| compound | space group | functional | result |
|---|---|---|---|
| B1 Ni2 | P6₃/mmc | HSE | unit cell volume 54.54 Å³; number of atoms in the cell 6 |
| IrCuB | Fddd | r²SCAN | volume of the conventional unit cell (Z = 16) 572.6 Å³ |
| As32 Be16 Re1 Sn15 | P-4 | r²SCAN | unit-cell volume (Z = 1) 1413 Å³; volume per atom 22.08 Å³ |
| TiYAl2O6 | P4/mmm | GGA-PBEsol | unit cell volume 96.77 Å³; number of formula units Z 1 |
| Al2 Mg2 S2 Se3 | P-3m1 | rev-vdW-DF2 | volume of the unit cell 199.2 Å³; number of atoms in the cell 9; volume per atom 22.13 Å³ |
| Al2 Cl2 S1 Se1 | Pm | rVV10 | cell volume (Z = 1) 149.4 Å³ |
| Ge1 Na1 O4 Rh1 | Pmmn | r²SCAN | unit-cell volume 341.0 Å³; number of atoms in the cell 28 |
| Al1 Ga1 Ge1 O5 | Pc | MACE-MPA-0 (machine-learned potential) | unit cell volume 392.7 Å³; number of atoms in the cell 32 |
| Sn3 Te4 Zn1 | R-3m | HSE | unit cell volume (hexagonal axes) 715.9 Å³; number of formula units Z 3 |
| Ge1 Pt2 Si1 Zr2 | R3m | HSE | unit cell volume (hexagonal axes) 343.7 Å³; number of atoms in the cell 18; volume per atom 19.10 Å³ |
| KNO3 | R3m | r²SCAN | conventional cell volume (hexagonal axes, Z = 3) 226.5 Å³; volume per atom 15.10 Å³ |
| KSrP | P4/nmm | AM05 | volume of the unit cell (6 atoms) 210.9 Å³; volume per atom 35.15 Å³ |
| C3 N1 Nb4 Ru4 | I4mm | r2SCAN+SOC | unit-cell volume (24 atoms) 292.4 Å³ |
| Al3 Fe2 Pt1 | P4/mmm | SOGGA | unit cell volume (6 atoms) 73.40 Å³ |
| B1 Ga1 Mg1 O4 | Pnma | r²SCAN | unit cell volume (Z = 4) 262.6 Å³; volume per atom 9.380 Å³ |
| Al2 As3 B3 Ga1 N3 | P-62m | PBE+D3(BJ) | unit cell volume 185.0 Å³; number of atoms in the cell 12 |